{"compound": "monoclinic BiGa5Ge2", "space_group": "Cm", "method": "r2SCAN", "unit cell volume [Å³]": 4072, "number of formula units Z": 20}
{"compound": "orthorhombic Au3Ni3Sn2", "space_group": "Amm2", "method": "MACE-MPA-0 (machine-learned potential)", "unit cell volume [Å³]": 263.7, "number of atoms in the cell": 16}
{"compound": "HfVCoSi2", "space_group": "I-4m2", "method": "PBEsol", "unit cell volume (Z = 2) [Å³]": 150.9, "volume per atom [Å³]": 15.09}
{"compound": "orthorhombic Ag4Au4Sn", "space_group": "Imm2", "method": "HSE12s", "cell volume V [Å³]": 328.5, "number of formula units Z": 2, "volume per atom [Å³]": 18.25}
{"compound": "monoclinic Fe2Na3O6Pd", "space_group": "C2/m", "method": "r2SCAN+U", "unit-cell volume (24 atoms) [Å³]": 261.8, "volume per atom [Å³]": 10.91}
{"compound": "hexagonal Al3NiPtZnZr3", "space_group": "P-6", "method": "mBEEF", "unit cell volume (Z = 1) [Å³]": 150.8}
{"compound": "monoclinic NbS4Se2Sn2", "space_group": "Cm", "method": "PBE+D3(BJ)", "cell volume V (18 atoms) [Å³]": 410.3}
{"compound": "In3Sb", "space_group": "Pmm2", "method": "LDA", "unit cell volume (4 atoms) [Å³]": 101.4}
{"compound": "monoclinic Cd6S5Se", "space_group": "C2/m", "method": "r2SCAN", "unit cell volume [Å³]": 497.3, "number of atoms in the cell": 24}
{"compound": "orthorhombic CaEuIn", "space_group": "Pnma", "method": "r2SCAN", "cell volume [Å³]": 397.4, "number of atoms in the cell": 12}
{"compound": "tetragonal CaCoGeRuSi", "space_group": "P4mm", "method": "MACE-MPA-0 (machine-learned potential)", "unit cell volume (20 atoms) [Å³]": 338.8, "volume per atom [Å³]": 16.94}
{"compound": "triclinic As2KO7Tl", "space_group": "P1", "method": "r2SCAN", "unit cell volume [Å³]": 345.8, "number of formula units Z": 2, "volume per atom [Å³]": 15.72}
{"compound": "rhombohedral Ba3CaSi8", "space_group": "R32", "method": "HSE06", "unit cell volume (hexagonal axes) [Å³]": 873.4, "number of formula units Z": 3, "volume per atom [Å³]": 24.26}
{"compound": "orthorhombic Ge2O6Si", "space_group": "Ibam", "method": "r2SCAN", "unit cell volume (Z = 4) [Å³]": 541.8}
{"compound": "HP-bismuth sesquioxide", "space_group": "P31c", "method": "r2SCAN", "volume of the conventional unit cell (20 atoms) [Å³]": 320.8}
{"compound": "tetragonal lead diselenide (PbSe2)", "space_group": "I4/mcm", "method": "PBEsol", "unit-cell volume [Å³]": 314.0, "number of atoms in the cell": 12, "volume per atom [Å³]": 26.17}
{"compound": "BaAgAs", "space_group": "P63/mmc", "method": "r2SCAN+rVV10", "unit-cell volume [Å³]": 163.8, "number of formula units Z": 2, "volume per atom [Å³]": 27.30}
{"compound": "rhombohedral IrO3Ti", "space_group": "R-3m", "method": "PET-OMat-S (machine-learned potential)", "unit-cell volume (hexagonal axes, 15 atoms) [Å³]": 170.7}
{"compound": "tetragonal CoMnSi2Tb", "space_group": "I-4m2", "method": "PBEsol", "unit cell volume [Å³]": 145.6, "number of formula units Z": 2}
{"compound": "monoclinic Cd4SSe3Te2Zn2", "space_group": "C2", "method": "MACE-MPA-0 (machine-learned potential)", "unit cell volume (Z = 2) [Å³]": 703.5}
{"compound": "hexagonal Ga7Ge6Li3N16", "space_group": "P63", "method": "r2SCAN", "unit cell volume (Z = 2) [Å³]": 714.2}
{"compound": "rhombohedral Ba2LaO6Ta", "space_group": "R-3", "method": "LDA", "unit-cell volume (hexagonal axes) [Å³]": 468.9, "number of atoms in the cell": 30}
{"compound": "hexagonal Ga2Hf6Os", "space_group": "P-62m", "method": "r2SCAN", "volume of the unit cell (9 atoms) [Å³]": 177.5}
{"compound": "tetragonal Al10NiPtTi2", "space_group": "I4/mmm", "method": "r2SCAN+rVV10", "conventional cell volume [Å³]": 439.7, "number of formula units Z": 2, "volume per atom [Å³]": 15.70}